Calculated properties

r2SCAN+rVV10 gives Er2MgS4 (Fd-3m) a cell volume per atom of 23.8 Å³/atom. DFT (r2SCAN) predicts that HgLi4Sb2 (R-3m) (remark: doubtful) has an electron effective mass of 0.38 m_e. DFT (r2SCAN) gives Au4In3SbSn2 (P3m1) an electronic density of states near the Fermi level (within about 0.2 eV) of 0.332 states/eV per atom. r2SCAN+rVV10 predicts that stannic bromide (P21/c) has an effective electron mass m*e (∥ [101]) of 0.64 m_e, an effective electron mass m*e (∥ [10−1]) of 0.90 m_e and a me*[010] of 0.94 m_e. hybrid DFT (HSE06) predicts that C8H24FeGe4N2S10 (I-4) has a theoretical E_gap of 3.04 eV. r2SCAN + spin-orbit coupling predicts that CuSeO4·H2O (P-1) has a spin magnetisation of 0.12 T. hybrid DFT (HSE06) gives Cl9Cs3Mn2Rb (P-3m1) a theoretical energy gap for one spin direction of 5.39 eV. DFT (r2SCAN) gives Ir6O19Sr4 (I23) an average second-order on-site IFC of Sr atoms of 79 N/m, an average second-order on-site IFC of Ir atoms of 625 N/m and an average second-order on-site IFC of O atoms of 210 N/m. DFT (r2SCAN) predicts that IrMg8 (I4/mmm) has an average Bader volume per Mg atom of 13.0 Å^3 and an average Bader volume per Ir atom of 66.4 Å^3. r2SCAN+U+rVV10 gives I6TaV (P-31m) a main component Vzz of the EFG tensor at Ta of -25.0 ×10²¹ V/m², a ηQ(Ta) of 0.00, a magnitude of the Ta quadrupole coupling constant of 1917 MHz, a highest ν_NQR(Ta) of 411 MHz, a main component Vzz of the EFG tensor at V of -0.59 ×10²¹ V/m² and a ηQ(V) of 0.00. hybrid DFT (HSE06) predicts that Th2PuO6 (P-3m1) has a theoretical E_gap of 3.05 eV. DFT (r2SCAN) gives Cr5S8Sr (Cm) a main component Vzz of the EFG tensor at Sr of -5.25 ×10²¹ V/m², a ηQ(Sr) of 0.31, a magnitude of the Sr quadrupole coupling constant of 38.8 MHz and a highest ν_NQR(Sr) of 6.41 MHz.